Within r2SCAN+rVV10, Ag<sub>3</sub>SbTe<sub>4</sub> (Pmn2<sub>1</sub>) is found to have a cell volume (16 atoms) of 518.9 Å³.

RbNa2P (R-3m) was studied in BEEF-vdW, where its cell volume (hexagonal axes) equals 376.9 Å³ and its number of formula units Z equals 3.

Cd<sub>3</sub>Mg<sub>2</sub>STe<sub>4</sub> (R3m) was studied in PBEsol, where its unit cell volume (hexagonal axes) equals 948.9 Å³, its number of atoms in the cell equals 30 and its volume per atom equals 31.63 Å³.

SnGe (P6<sub>3</sub>mc) was studied in PET-OMAD-S (machine-learned potential), where its volume of the conventional unit cell equals 114.0 Å³ and its number of formula units Z equals 2.

Within PBEsol, In<sub>2</sub>Ag<sub>2</sub>Te<sub>3</sub>Se (Pc) is found to have a cell volume of 504.1 Å³ and a number of formula units Z of 2.

Within r2SCAN+rVV10, BiAs (C2/m) is found to have a conventional cell volume (8 atoms) of 228.6 Å³ and a volume per atom of 28.57 Å³.

Within mBEEF, MgCaS<sub>2</sub> (P4/mmm) is found to have a cell volume (4 atoms) of 83.34 Å³ and a volume per atom of 20.84 Å³.

Within SevenNet-l3i5 (machine-learned potential), HfGe<sub>2</sub>TiO<sub>8</sub> (Cmmm) is found to have a unit cell volume (24 atoms) of 257.1 Å³ and a volume per atom of 10.71 Å³.